DFT results

| crystal | symmetry | case | method | acceptor-related photoluminescence bandwidth (room temperature) [eV] | Huang-Rhys factor of the defect |
|---|---|---|---|---|---|
| K₂Li₂Zn₃S₅ | I4̄ | P atom occupying a S lattice site | r²SCAN | 0.47 | 21.1 |
| Li2BaHfS4 | I-42m | P on S's site | the study of a defect (r2SCAN+rVV10, along one configuration coordinate) | 0.42 | 16.6 |